Simulation summary

1. hexagonal Ti₅P₃ [#193]: r2SCAN meta-GGA cell volume 231.2 Å³, number of formula units Z 2, volume per atom 14.45 Å³